Calculated properties

formula; symmetry; method; (1/ρ)(dρ/dT) at 300 K [% per K]; volume resistivity at 77 K [μΩ cm]; resistivity of a 8 nm nanowire along the most favorable of the three axes at 300 K [μΩ cm]; electronic mean free path λ at T = 300 K weighted by contribution to the current [nm]; Drude relaxation time at 300 K [fs]; carrier thermal conductivity at 300 K according to the Wiedemann–Franz law [W/m·K]
rhombohedral Ti2AlC; R3m; r2SCAN; 0.44; 0.90; 20; 14; 27; 52